Calculations on AlGaO3 (R32, no. 155) with MACE-MPA-0 (machine-learned potential) yield a volume of the conventional unit cell (hexagonal axes, Z = 6) of 280.0 Å³.

With DFT-PBEsol, we obtain for Al6Si5 (R-3c, no. 167) a volume of the conventional unit cell (hexagonal axes) of 1261 Å³ and a number of formula units Z of 6.

With r²SCAN+SOC, we obtain for Mg2Os2P (P4/mbm, no. 127) a volume of the conventional unit cell of 160.8 Å³ and a number of formula units Z of 2.

Calculations on Ga5Al4 (I4/mmm) with DFT-r2SCAN yield a volume of the conventional unit cell of 300.8 Å³, a number of atoms in the cell of 18 and a volume per atom of 16.71 Å³.